First-principles data

Q: What does r²SCAN give for a randomly mixed alloy of Ru$_{1.5}$Al$_{2.5}$C$_3$ (space group R$\bar{3}$m)?
A: The heat of formation is 0.2 eV atom⁻¹.

Q: What does r²SCAN with spin–orbit coupling give for Mn$_2$SrSb$_2$ (space group P$\bar{3}$m1)?
A: The anisotropy constant K is -0.95 MJ/m³ and the E$_{MAE}$ is -0.41 meV per magnetic atom.

Q: What does r²SCAN+U+rVV10 give for CoMn5O12 (space group C2/m) (at 300 K)?
A: The phonon frequency below which 50% of the heat is carried for a grain size of 100 nm is 180 cm⁻¹ and the phonon frequency below which 90% of the heat is carried for a grain size of 100 nm is 341 cm⁻¹.

Q: What does r²SCAN give for Zr$_4$BN (space group Imma)?
A: The phonon-limited resistivity at room temperature along the most conductive direction (r2SCAN) is 27.34 uOhm cm.

Q: What does r²SCAN+rVV10 give for HfK$_2$TeSe$_2$ (space group Cmcm)?
A: The first-neighbor distance r(Hf–Se) is 2.62 Å, the first-neighbor distance r(Hf–Te) is 2.67 Å and the first-neighbor distance r(K–Se) is 3.31 Å.

Q: What does r²SCAN give for Sc2CuAg3 (space group P4mm)?
A: The plasma frequency is 4.14 eV, the root-mean-square Fermi velocity is 5.70 ×10⁵ m/s, the product of electrical resistivity ρ and carrier mean free path λ is 17.1 ×10⁻¹⁶ Ω m², the smallest principal plasma frequency is 3.54 eV, the ω$_p$,max is 4.41 eV and the ρλ product along the best axis is 15.3 ×10⁻¹⁶ Ω m².

Task: estimate the r²SCAN+U with independent particles and HSE06's gap result for chromium orthoniobate (CrNbO$_4$) (space group I4$_1$md) (gap: HSE06, wavelength: 193, thickness: 500).
Answer: optical absorption coefficient α at 193 nm 85.18 per μm, photovoltaic efficiency limit for an absorber thickness of 500 nm 0.3 %, independent-particle electronic dielectric constant 5.35 and Abbe no. 20.2

Task: estimate the LAK result for ordered Hf$_{1.5}$Ti$_{0.5}$BiP (space group P3m1) (remark: doubtful: it includes the strain energy of another functional's geometry).
Answer: heat of formation -0.7 eV atom⁻¹

Task: estimate the r²SCAN+rVV10 result for ZrBaTeO$_6$ (space group P312).
Answer: theoretical energy band gap 3.2 eV

Task: estimate the HSE06 result for TiTaN$_2$ (space group Pmn2$_1$).
Answer: density of states N(E) averaged over approximately E$_F$ ± 0.2 eV 0.342 states/eV per atom

Q: What does r²SCAN+rVV10 give for MgCdTe2 (space group Pmn21)?
A: The electron effective mass along the a axis is 0.16 m_0, the effective electron mass in the c direction is 0.18 m_0 and the electron effective mass along the b axis is 0.18 m_0.

Task: estimate the r²SCAN result for AuAg$_3$Se$_2$ (space group R32) (+2% [11$\bar{2}$0] uniaxial strain).
Answer: lowest q = 0 optical phonon frequency ν$_{opt}$ (minus sign if imaginary) 50.72 cm⁻¹

Task: estimate the r²SCAN result for AlCu$_2$Se$_2$S(010) (space group Cc) (terminated by AlSeS over Cu).
Answer: work function 5.4 eV

Task: estimate the r²SCAN shifted to the HSE06 gap result for CoGeOSe (space group Pca2$_1$).
Answer: theoretical absorption onset relative to the band gap 0.17 eV, optical absorption edge at 10 μm⁻¹ (direct transitions only) 2.54 eV, direct absorption coefficient at 589 nm 0.61 per μm and photovoltaic efficiency limit of a 0.5 μm film from direct optical transitions 18.7 %

Q: What does HSE06 give for Sc$_5$Y$_{10}$TlK$_{14}$S$_{30}$ (space group C2)?
A: The theoretical energy band gap is 3.0 eV.

Task: estimate the r²SCAN result for FePrNaH$_6$ (space group P3m1) (remark: 4f levels left out).
Answer: formation energy relative to the convex hull 5 meV atom⁻¹ and crystallographic density D$_x$ 4.46 g cm⁻³

Q: What does r²SCAN+rVV10 give for cubic GaP(110) covered by trigonal Sc$_2$C(01$\bar{1}$1) (remark: this method failed a lab check: work of separation)?
A: The work of separation is 2.11 J/m^2.

Q: What does r²SCAN+rVV10 give for Ga$_4$Se$_3$ (space group Pnnm)?
A: The crystallographic density D$_x$ is 5.41 g cm⁻³, the energy relative to competing phases is 99 meV atom⁻¹ and the cohesive energy is 3.37 eV atom⁻¹.

Task: estimate the MACE-MPA-0 (machine-learned potential) result for Pb$_3$Co$_2$Y$_3$ (space group C2/m).
Answer: incompressibility 65 GPa

Q: What does r²SCAN give for Au$_2$PtF$_8$ (space group P2$_1$/c)?
A: The N$_v$ at room temperature is 5.5e+20 per cm³, the spacing between the uppermost valence band and the next one of like spin is 0.00 eV and the magnitude of the VBM offset between spin channels is 0.24 eV.

Task: estimate the r²SCAN result for Ga$_2$Ir$_2$FeMnTi$_2$ (space group P$\bar{4}$m2) (remark: metallic, and in good metals electrons carry most of the heat).
Answer: B/G 2.62, v$_l$ 4.85 km/s, shear wave velocity 2.44 km/s, average sound velocity 2.74 km/s, T$_{Debye}$ 338 K and minimum lattice thermal conductivity κ$_{min}$ 0.93 W/(m·K)

Task: estimate the r²SCAN+rVV10 result for Bi$_2$NiY$_5$ (space group Pnma).
Answer: density of states at the Fermi level 0.57 per eV per atom

Task: estimate the r²SCAN result for ramsdellite titanium(IV) oxide (T/K = 300).
Answer: lattice contribution to the thermal conductivity 6.8 W/(m·K), isotopically pure lattice thermal conductivity 6.8 W/(m·K), lattice thermal conductivity at a grain size of 100 nm 4.9 W/(m·K), lattice thermal diffusivity 2.5 mm²/s, isochoric heat capacity per unit volume 2.68 MJ/(m³ K) and heat-capacity-weighted anharmonic linewidth-to-frequency ratio in percent 4.5
Measurements on TiO2 (phase not stated) find a thermal conductivity of 8.4 W/(m K) (298 K).

Task: estimate the r²SCAN result for Bi$_2$Ag$_4$O$_5$(001) (space group Pnna) (terminated by Bi$_2$O$_2$ over Ag (out of AgO), O (out of AgO) and 2 O).
Answer: surface energy γ 0.4 J/m^2